Simulation summary

- In₄BP₅ [R3m, #160]: HSE conventional cell volume (hexagonal axes) 687.3 Å³, number of atoms in the cell 30
- Ca5Ag4Zn [P4/mmm]: MACE-MPA-0 (machine-learned potential) volume of the conventional unit cell 257.0 Å³, number of formula units Z 1